| crystal | symmetry | system | method | remark | result | experimental value |
|---|---|---|---|---|---|---|
| orthorhombic SiNBr | Pca2_1 | - | rev-vdW-DF2 | - | net magnetization 0.00 μ_B/atom | - |
| Mg2Cu2Ge | C2/c | - | r2SCAN meta-GGA | - | real part of the dielectric function at 633 nm -2.8; ε″(633 nm) 20 | - |
| Sc2MnIr5B2 | P4/mbm | - | r2SCAN meta-GGA | - | magnitude of e²qQ/h at the Mn site 4.22 MHz; Mn NQR frequency ν_NQR (highest line) 1.26 MHz; magnitude of e²qQ/h at the B site 0.312 MHz; B NQR frequency ν_NQR (highest line) 0.160 MHz | - |
| amorphous Sn0.29In0.28Al0.25Zn0.18O1.555 | - | - | r2SCAN+rVV10 | a learned potential made the glass; this method failed its lab check; its conductivities tend to be low | Allen-Feldman thermal conductivity at 100 K 0.429 W m⁻¹ K⁻¹; Allen-Feldman thermal conductivity at 150 K 0.574 W m⁻¹ K⁻¹; Allen-Feldman thermal conductivity at 200 K 0.677 W m⁻¹ K⁻¹; Allen-Feldman thermal conductivity at 250 K 0.751 W m⁻¹ K⁻¹; Allen-Feldman thermal conductivity at 400 K 0.868 W m⁻¹ K⁻¹; Allen-Feldman thermal conductivity at 500 K 0.905 W m⁻¹ K⁻¹ | - |
| tetragonal B3As2Sb | I-4m2 | at 2.5 GPa | DFT (PBEsol) | - | min. optical phonon freq. at Γ (imag. as negative) 132.0 cm^-1; average lattice thermal conductivity at 300 K 301.0 W m⁻¹ K⁻¹; lattice thermal conductivity κ_⊥ (normal to c) at 300 K 363.8 W m⁻¹ K⁻¹; mean κ_lat of the monoisotopic crystal at T = 300 K 359.0 W m⁻¹ K⁻¹ | - |
| monoclinic Sr3Al2As4 | C2/c | n-type conduction | HSE06 + spin-orbit coupling | - | maximum S²σ/τ at 300 K for abs(S) ≥ 100 μV/K 9.0 ×10¹⁰ W/(m K² s) | - |
| amorphous W0.76P0.24 | - | - | r2SCAN meta-GGA | a learned potential made the glass | density 15.9 g/cm3 | - |
| Sr10RhRu4O20 | I4/m | - | r2SCAN meta-GGA | - | rhodium 4d occupation number per atom 7.1; occupied Rh 4d band centre relative to E_F -3.32 eV; ruthenium 4d occupation number per atom 5.8; occupied Ru 4d band centre relative to E_F -4.28 eV; oxygen 2p occupation number per atom 5.1; occupied O 2p band centre relative to E_F -3.76 eV | - |
| orthorhombic BaPtAs2 | Cmcm | - | r2SCAN meta-GGA | - | min. optical phonon freq. at Γ (imag. as negative) 48.84 cm^-1 | - |
| tetragonal BaCuSeF | P4/nmm | fixed SrCuSeF cell | DD-r2SCANH | - | calculated minimum direct band gap 2.819 eV | BaCuSeF (P4/nmm): band gap = 3.0 eV (298 K, bulk, undoped) |
| I41/amd YSi2(101) on P63/mmc BaAgSb(10-12) | - | - | r2SCAN+rVV10 | - | minimum atom–atom distance between film and substrate 2.50 angstrom; interface dipole barrier 0.30 eV | - |
| tetragonal WMnIr2 | P4/mmm | - | r2SCAN meta-GGA | - | DOS at the Fermi level (SOC included) 0.57 per eV per atom; atomization energy per atom with SOC 6.17 eV atom⁻¹ | - |
| tetragonal Pb4SnS3Se2 | I4/mmm | under uniaxial strain of +2% in the [110] direction | DFT (PBEsol) | - | V/N 26.9 Å³/atom | - |
| NiS | Fm-3m | - | r2SCAN+rVV10 | - | net magnetization 0.00 μ_B/atom | - |
| monoclinic Yb2CoFeO6 | C2/m | - | r2SCAN+U | - | E_VBM − E_VBM(opposite spin) 0.08 eV; spin splitting between the conduction band edges 2.31 eV | - |
| film of rhombohedral ZnTiO3(10-14) on cubic ZnTe(110) | - | - | r2SCAN+rVV10 with HSE06 band edges | - | valence band step from ZnTe to ZnTiO3 -2.97 eV; conduction band step from ZnTe to ZnTiO3 -0.25 eV | - |
| rhombohedral Mo3N2 | R-3m | O at the N position, on 1 of 14 sublattice sites | r2SCAN meta-GGA | - | DOS within ~0.4 eV of E_F 0.528 states/eV per atom | - |
| monoclinic Ca3Zn2Sn4 | C2/m | - | r2SCAN meta-GGA | - | calculated electronic band gap E_g with SOC included 0.00 eV | - |
| hexagonal ScHf5 | P-62m | O interstitial | r2SCAN meta-GGA | - | single-atom oxygen binding energy in the host 5.94 eV; V(host + one O atom) − V(host) 2.5 Å³; M_tot(host cell + one O atom) − M_tot(host cell) 0.00 μ_B | - |
| triclinic La8Si5ON14 | P-1 | - | r2SCAN meta-GGA | - | effective mass m_n* for electrons 18° away from the a axis 3.2 m_0; electron effective mass m_e* (20° off the b-axis) 9.1 m_0; electron effective mass at 8° from c* 28 m_0 | - |
| CuPd(110) bonded to Ta3N5(110) (pseudobrookite type) | - | - | r2SCAN+rVV10 | this method failed its lab check | work of separation 1.82 J m⁻²; interfacial work of adhesion (bounded above by 2γ of the metal) 1.82 J m⁻²; contact angle 94 degrees | - |
| amorphous Si76Al24 oxynitride with 13% N | - | - | r2SCAN meta-GGA | a learned potential made the glass | dielectric constant κ (static) 4.979 | - |
| rhombohedral ordered Cd0.8Zn0.2Te | R3m | 300 K | r2SCAN+rVV10 | - | lattice thermal conductivity (κ_l) along [100] 3.8 W m⁻¹ K⁻¹; κ_L,b 3.8 W m⁻¹ K⁻¹; c-axis phonon thermal conductivity k_ph 3.5 W m⁻¹ K⁻¹ | - |
| triclinic LaSiC6 | P-1 | - | r2SCAN+D4 | - | V/N 12.2 Å³/atom | - |